According to rVV10, tetragonal Mn-Ru-Pd-Co compound MnRu<sub>2</sub>PdCo<sub>2</sub> (P4mm, no. 99) (remark: not the ground state) has a unit cell volume of 78.84 Å³ and a number of formula units Z of 1.
According to SevenNet-0 (machine-learned potential), orthorhombic ZrMo<sub>2</sub>B<sub>4</sub> (zirconium molybdenum boride) (Immm, no. 71) has a unit cell volume (14 atoms) of 143.9 Å³.
According to r2SCAN, B2 TiZn (Pm-3m) has a unit cell volume (2 atoms) of 30.49 Å³.
At the HISS level, tetragonal Ir-Ni-Sn compound IrNiSn<sub>4</sub> (P4/mmm, no. 123) shows a unit cell volume of 120.8 Å³ and a number of atoms in the cell of 6.